## FeCo4Ge3 (space group P4/mmm)
r²SCAN results
wavenumber of the lowest-lying optical phonon at the Brillouin zone centre (negative if imaginary): 60.46 cm-1